CrAsSe in P213, neutral V_Cr, 24-atom supercell, referenced to the pure elements / DFT (r2SCAN) / ΔEf: 3.38 eV
Y4Ti3O12 in P-1 / r²SCAN shifted to the HSE06 gap / absorption threshold for vertical transitions at α = 1 μm⁻¹: 4.71 eV / calculated energy difference ΔE (absorption onset minus band gap): 0.24 eV / absorption threshold for vertical transitions at α = 10 μm⁻¹: 5.29 eV / α_direct at λ = 589 nm: 0.00 per μm / ideal solar cell efficiency for a 0.5 μm thick absorber with direct absorption only: 0.0 %
KNdGeS4 in P21 / r²SCAN+rVV10 shifted to the HSE06 gap / refractive index at 589 nm approximately along c*: 2.25 / refractive index for 589 nm light polarised parallel to the b-axis: 2.30 / index of refraction at 589 nm along a principal axis tilted 6° from a: 2.36
LiNpBr6 in R-3 / r²SCAN+U / mean atoms-in-molecules (AIM) charge on Li: 0.92 e / mean atoms-in-molecules (AIM) charge on Np: 2.17 e / mean atoms-in-molecules (AIM) charge on Br: -0.52 e
YPd2Al2 in I4/mmm / DFT (r2SCAN) / mean Y Bader volume: 16.1 Å³ / mean Pd Bader volume: 29.7 Å³ / mean Al Bader volume: 8.5 Å³
Y3Ru2In in P4/mmm / DFT (r2SCAN) / V/N: 21.9 Å³ per atom
BWO in P42/mnm, positive charge carriers (holes) / r²SCAN+SOC / thermoelectric power (TEP) at room temperature with doping of 1e+18 per cubic centimetre: 465 μV K⁻¹ / thermoelectric power (TEP) at room temperature with doping of 1e+19 per cubic centimetre: 272 μV K⁻¹ / thermoelectric power (TEP) at room temperature with doping of 1e+20 per cubic centimetre: 118 μV K⁻¹ / thermoelectric power (TEP) at room temperature with doping of 1e+21 per cubic centimetre: 78 μV K⁻¹
Hf2MoB6 in P6/mmm / DFT (r2SCAN) / E_form: -0.79 eV per atom